BaAg2HfO4 (C2/m) by DFT-PBEsol => volume of the conventional unit cell (16 atoms) 281.4 Å³
NaLaSn2O6 (P4/mmm) by SevenNet-l3i5 (machine-learned potential) => volume of the conventional unit cell (Z = 1) 136.1 Å³, volume per atom 13.61 Å³
In2GaAl2Sb5 (R3m) by DFT-PBEsol => volume of the conventional unit cell (hexagonal axes) 935.2 Å³, number of atoms in the cell 30
Th7Rh3 (P63mc) by RPBE => volume of the conventional unit cell 561.0 Å³, number of formula units Z 2
HgCdAsI (P2/m) by r²SCAN+rVV10 => volume of the conventional unit cell (Z = 2) 264.0 Å³
type-I clathrate Ba4Au3Ge20 by r²SCAN+rVV10 => volume of the conventional unit cell (54 atoms) 1256 Å³
VCo2Ni8 (C2/m) by DFT-r2SCAN => volume of the conventional unit cell 235.4 Å³, number of atoms in the cell 22
MoPt (Pmma) by DFT-r2SCAN => volume of the conventional unit cell (Z = 2) 60.50 Å³, volume per atom 15.13 Å³
HfZrGe2O8 (P-42m) by DFT-r2SCAN => volume of the conventional unit cell 126.9 Å³, number of formula units Z 1
rock salt TiN (Fm-3m) by DFT-PBE => volume of the conventional unit cell (8 atoms) 76.86 Å³
K3TlLa4Se8 (R-3m) by r²SCAN+rVV10 => volume of the conventional unit cell (hexagonal axes, 48 atoms) 1525 Å³
MnFe6Al5 (Cmmm) by MACE-MPA-0 (machine-learned potential) => volume of the conventional unit cell 282.3 Å³, number of atoms in the cell 24, volume per atom 11.76 Å³